Computed values

With r2SCAN meta-GGA, we obtain for AgAlSnS4 [I-4] a unit cell volume of 338.5 Å³, a number of formula units Z of 2 and a volume per atom of 24.18 Å³.